Calculated properties

Task: estimate the WC result for NiSi2 (space group Fm-3m).
Answer: volume of the unit cell 157.7 Å³ and number of atoms in the cell 12

Q: What does DFT-HSE06 give for Tl2GeS (space group I-42d)?
A: The volume of the unit cell (Z = 4) is 483.5 Å³ and the volume per atom is 30.22 Å³.

Q: What does PET-MAD-S 1.6 (machine-learned potential) give for Ga$_{3}$AlBP$_{5}$ (space group R3m, no. 160)?
A: The volume of the unit cell (hexagonal axes) is 556.1 Å³ and the number of atoms in the cell is 30.

Q: What does DFT-PBEsol give for CdHfO$_{3}$ (cadmium hafnate) (space group R-3, no. 148)?
A: The volume of the unit cell (hexagonal axes) is 390.1 Å³, the number of formula units Z is 6 and the volume per atom is 13.00 Å³.

Task: estimate the DFT-PBEsol result for CsLiZrF$_{6}$ (space group P312, no. 149).
Answer: volume of the unit cell 166.5 Å³ and number of formula units Z 1

Task: estimate the PET-OMAD-S (machine-learned potential) result for InAlPAs (space group R3m).
Answer: volume of the unit cell (hexagonal axes) 289.3 Å³ and number of atoms in the cell 12

Task: estimate the DFT-r2SCAN result for PbSbO$_{2}$I (space group Cmcm, no. 63).
Answer: volume of the unit cell 444.3 Å³, number of atoms in the cell 20 and volume per atom 22.21 Å³

Task: estimate the DFT-PBEsol result for Ir$_{3}$TeS (space group R3, no. 146).
Answer: volume of the unit cell (hexagonal axes) 263.2 Å³ and number of atoms in the cell 15

Q: What does DFT-r2SCAN give for SrCa$_{2}$SbI$_{3}$ (space group P4/mmm, no. 123)?
A: The volume of the unit cell (Z = 1) is 272.8 Å³.

Task: estimate the DFT-r2SCAN result for Zn3HfRh8 (space group P3m1).
Answer: volume of the unit cell 182.9 Å³, number of atoms in the cell 12 and volume per atom 15.24 Å³

Task: estimate the GFN1-xTB (tight binding) result for Al$_{4}$PAs$_{3}$ (space group Pm, no. 6).
Answer: volume of the unit cell 172.2 Å³ and number of formula units Z 1

Task: estimate the DFT-PBE result for La$_{2}$PuCu$_{2}$ (space group P4/mbm, no. 127).
Answer: volume of the unit cell (10 atoms) 256.4 Å³ and volume per atom 25.64 Å³